Simulation summary

Task: estimate the r2SCAN+rVV10 result for C24H26N4Ni2O16 (P-1).
Answer: elastic constant (C24) 2.2 GPa, elastic constant (C25) 2.9 GPa, elastic constant (C26) -2.7 GPa, elastic constant (C34) -1.2 GPa, elastic constant (C35) 4.7 GPa and elastic constant (C36) -2.3 GPa